Computed values

tetragonal Pr₂ZrO₂ in I4/mmm by LDA (remark: doubtful: the cells may be in different spin or electronic states, so their differences needn't come from the stated change; another spin order may be lower) -> magnetic moment 4.87 μB/formula unit
Y2CrAlO6 in P4/mmm by r2SCAN+rVV10 (remark: not the ground state) -> total magnetic moment 3.0 μB per formula unit
cubic Tm₂CO in Fd3̄m by r2SCAN (remark: 4f moments left out) -> net moment per formula unit 0.00 μB
cubic CuCdSb in F4̄3m by r2SCAN+rVV10 -> total magnetic moment per formula unit 0.00 μB
trigonal WV₂S₄Se₂ in P3m1 by BEEF-vdW -> total magnetic moment per formula unit 1.89 μB
triclinic Rb₂CoNi₃F₁₀ in P1̄ by PBE+U (remark: another spin order may be lower) -> net magnetic moment 9.01 μB per formula unit
rhombohedral NbRu₃RhGa₃ in R3̄m by PBEsol -> net moment per formula unit 0.00 μB
monoclinic LaO₃H₃ in C2/m by HSE06 -> magnetic moment per formula unit 0.00 μB
MnFe3Ni4 in I4/mmm by WC -> magnetic moment per formula unit 13.82 μB
monoclinic Na₂AuCoO₄ in Pm by PBEsol -> magnetic moment per formula unit 0.00 μB
BaFeO2 in P4/mmm by r2SCAN -> total magnetic moment 0.00 μB per formula unit
trigonal HfPtVS₆ in P3̄1m by v2-sregTM (remark: another spin order may be lower) -> net moment 1.00 μB/formula unit
Cu3Mn2O8 in P-1 by r2SCAN+U -> net moment per formula unit 0.00 μB
CsAgSe in Pnma by r2SCAN+rVV10 -> total magnetic moment 0.00 μB/formula unit
tetragonal Fe₂Ni₉Si in P4/mmm by PBEsol (remark: another spin order may be lower) -> net magnetic moment 9.71 μB/formula unit
LiAg2NiO3 in P1 by PBE+U (remark: another spin order may be lower) -> total magnetic moment 1.00 μB/formula unit
TaCo3 in I4/mmm by PBEsol -> net magnetic moment 2.00 μB per formula unit
orthorhombic Fe₆Ni₃SiGe₂ in Imm2 by rev-vdW-DF2 (remark: another spin order may be lower) -> net moment 14.28 μB/formula unit
monoclinic Zn₂HfSnN₄ in Pc by PBEsol -> magnetic moment per formula unit 0.00 μB
rhombohedral V₂WFe₂ in R3̄m by LDA (remark: another spin order may be lower) -> magnetic moment per formula unit 2.83 μB
hexagonal Ti₅CuBi₃ in P6₃/mcm by revTPSS -> net magnetic moment 0.00 μB/formula unit
tetragonal Zn₂Ta₂NF₁₁ in P4/mmm by r2SCAN -> total magnetic moment 0.00 μB/formula unit
rhombohedral GdBN₂ in R3̄c by r2SCAN (remark: the magnetic order is undecided) -> net magnetic moment 0.00 μB per formula unit
hexagonal Th₇Rh₃ in P6₃mc by r2SCAN+D4 -> magnetic moment 0.00 μB/formula unit
monoclinic Cu₂CdGeSe₂S₂ in C2 by r2SCAN+rVV10 -> total spin moment 0.00 μB/formula unit
orthorhombic La₂PbGe₂ in Cmmm by r2SCAN+rVV10 -> total magnetic moment 0.00 μB per formula unit
tetragonal ScBiFe₂O₆ in P4/mmm by r2SCAN (remark: another spin order may be lower) -> net magnetisation per formula unit 6.34 μ_B
tetragonal Mo₃Mn in P4/mmm by r2SCAN -> total spin moment 1.7 μB/formula unit
orthorhombic BaCoO₂ in Cmmm by r2SCAN+U -> total spin moment per formula unit 0.00 μB
cubic NaTl₃ in Pm3̄m by r2SCAN -> total spin moment 0.00 μB/formula unit
tetragonal MnNi₅Sn₂N₂ in I4/mmm by HSE06 (remark: another spin order may be lower) -> total magnetic moment 2.81 μB/formula unit
LiH4BO4 in P2 by r2SCAN+rVV10 -> magnetic moment per formula unit 0.00 μB